Tm₃CuSiS₇ (P6₃)
functional: r²SCAN
conduction-band effective mass: 0.84 m0